Task: estimate the r2SCAN meta-GGA result for U4SeS (#187).
Answer: net magnetic moment 0.00 μB/formula unit

Task: estimate the r2SCAN+rVV10 result for Hf2OS3 (#62).
Answer: net moment per formula unit 0.00 μB